DFT results

double perovskite Sr2ScSbO6 (space group P2_1/c), Co substitutional on Sc; r2SCAN with HSE06 band edges (remark: further charges may be stable); zero-phonon transition energy for electron capture by the q = 0 defect 3.42 eV; Franck-Condon shift d_FC for capture of an electron by a center of charge 0 0.77 eV; average phonon energy for electron capture in charge state 0 73 meV; lower bound on the HR factor for electron capture at charge 0 10.6; classical barrier for nonradiative electron capture in the 0 charge state 2.27 eV; peak emission energy E_em for electron capture at charge 0 (if radiative) 2.65 eV
hexagonal cadmium(II) sulfide, S-on-Cd antisite; hybrid DFT (HSE06) (remark: further charges may be stable); zero-phonon transition energy for electron capture by the q = +1 defect 1.52 eV; Franck-Condon shift d_FC for capture of an electron by a center of charge +1 0.54 eV; average phonon energy for electron capture in charge state +1 23 meV; classical barrier for nonradiative electron capture in the +1 charge state 0.44 eV; peak emission energy E_em for electron capture at charge +1 (if radiative) 0.98 eV; emission bandwidth at 300 K for electron capture by a center of charge +1 0.41 eV
Ba3Bi2(PO4)4 (space group C2/c), Cl substitutional on O, site 8f at 0.07 0.09 0.05; r2SCAN with HSE06 band edges; ZPL for capture of a valence-band hole (initial charge state 0) 3.87 eV; lattice reorganization energy λ (h⁺ capture, initial q = 0) 1.50 eV; mean phonon energy ħω for hole capture at q = 0 48 meV; classical barrier for nonradiative hole capture in charge state 0 0.94 eV; E_em (radiative h⁺ capture, initial charge 0) 2.37 eV; emission linewidth at 300 K for hole capture by the 0 charge state 0.74 eV
scheelite-type potassium tetraoxotechnetate(VII), W substitutional on Tc; r2SCAN with HSE06 band edges (remark: further charges may be stable); zero-phonon transition energy for electron capture by the q = 0 defect 2.08 eV; Franck-Condon shift d_FC for capture of an electron by a center of charge 0 0.79 eV; average phonon energy for electron capture in charge state 0 57 meV; lower bound on the HR factor for electron capture at charge 0 13.9; classical barrier for nonradiative electron capture in the 0 charge state 0.53 eV; peak emission energy E_em for electron capture at charge 0 (if radiative) 1.29 eV